PBEsol predicts that AgPd2Mg in F-43m, No. 216 has a unit cell volume (Z = 4) of 250.4 Å³ and a volume per atom of 15.65 Å³. PBE gives NiCo2PtSi4 in Pm, No. 6 a cell volume V (8 atoms) of 102.3 Å³. PBEsol predicts that In2Lu2La2O in I4/mmm, No. 139 has a unit cell volume of 355.4 Å³ and a number of formula units Z of 2. PBEsol gives AlYO3 in R3m, No. 160 a cell volume V (hexagonal axes) of 175.7 Å³ and a number of formula units Z of 3. r2SCAN predicts that Ga2Pt2Sr in P4/nmm, No. 129 has a cell volume V of 197.9 Å³ and a number of atoms in the cell of 10. r2SCAN predicts that Pu2CePN5 in I4/mcm, No. 140 has a volume of the conventional unit cell of 465.8 Å³, a number of atoms in the cell of 36 and a volume per atom of 12.94 Å³. PBEsol predicts that TlLiRbSb in R3m, No. 160 has a unit cell volume (hexagonal axes, 12 atoms) of 396.1 Å³. r2SCAN+rVV10 predicts that CrKF3 in Pnma, No. 62 has a unit cell volume (Z = 4) of 284.4 Å³ and a volume per atom of 14.22 Å³. MACE-MPA-0 (machine-learned potential) predicts that Nb2TaNa3O9 in P-3m1, No. 164 has a unit cell volume (Z = 1) of 191.9 Å³. vdW-DF-cx predicts that MoTlOF2 in P4/mmm (remark: doubtful) has a cell volume (5 atoms) of 72.37 Å³. GFN1-xTB (tight binding) predicts that Al3InAs4 in P-43m, No. 215 has a unit cell volume (8 atoms) of 180.8 Å³. r2SCAN predicts that Y2Sr6LiO9 in P-31m, No. 162 has a cell volume of 281.0 Å³ and a number of formula units Z of 1. r2SCAN gives NaLi2N9 in C2/m a unit cell volume (24 atoms) of 283.3 Å³ and a volume per atom of 11.80 Å³. PBEsol gives Ga4MgSr in P6/mmm, No. 191 a unit cell volume of 125.3 Å³ and a number of atoms in the cell of 6. r2SCAN predicts that InGa2 in P63/mmc has a unit cell volume (Z = 4) of 252.4 Å³. PBE gives In2PAs in P3m1 a cell volume of 112.0 Å³ and a number of formula units Z of 1. HSE06 predicts that Ga2PbO4 in Ama2, No. 40 has a conventional cell volume (28 atoms) of 430.6 Å³ and a volume per atom of 15.38 Å³. PET-OMat-S (machine-learned potential) gives fluorite-type CuAl2 in Fm-3m, No. 225 a unit-cell volume (Z = 4) of 192.3 Å³ and a volume per atom of 16.02 Å³. HSE06 predicts that BaGa2Ge2O8 in P21/c has a conventional cell volume (Z = 4) of 826.8 Å³ and a volume per atom of 15.90 Å³. r2SCAN+rVV10 gives Cs2Ge2SiO7 in P1, No. 1 a cell volume (12 atoms) of 218.0 Å³ and a volume per atom of 18.17 Å³. SevenNet-l3i5 (machine-learned potential) gives Cu2Pd10Re3Ti in Pmmm, No. 47 a cell volume of 238.6 Å³, a number of atoms in the cell of 16 and a volume per atom of 14.91 Å³. r2SCAN+rVV10 gives NbAg2O3 in P21/c, No. 14 a volume of the conventional unit cell of 314.4 Å³ and a number of formula units Z of 4. HSE06 gives Ni3Sb2 in Ibam a volume of the conventional unit cell (Z = 4) of 309.8 Å³. BEEF-vdW predicts that AlTa2C MAX phase in P63/mmc, No. 194 has a volume of the unit cell (8 atoms) of 115.5 Å³. SevenNet-l3i5 (machine-learned potential) gives Bi3Mg4SbO14 in C2/m, No. 12 a cell volume V (Z = 2) of 562.3 Å³. PBEsol gives Cd2MgSSe2 in Cmc21, No. 36 a unit cell volume (24 atoms) of 628.4 Å³ and a volume per atom of 26.18 Å³. SCAN gives Al3B2P5 in I-4m2 a conventional cell volume (20 atoms) of 331.9 Å³. HSE06 predicts that InPd4Au in P3m1, No. 156 has a volume of the conventional unit cell of 98.94 Å³, a number of formula units Z of 1 and a volume per atom of 16.49 Å³. r2SCAN+rVV10 predicts that CrTeCl in P3m1, No. 156 has a volume of the unit cell (3 atoms) of 74.19 Å³ and a volume per atom of 24.73 Å³. r2SCAN gives Mg2Pt3In in Cmmm a unit cell volume of 194.0 Å³ and a number of formula units Z of 2. r2SCAN gives WCs4F10 in I4, No. 79 a unit cell volume (Z = 2) of 695.1 Å³. PET-OMat-S (machine-learned potential) predicts that Al2Co2Sc in I4/mmm, No. 139 has a cell volume (10 atoms) of 154.2 Å³.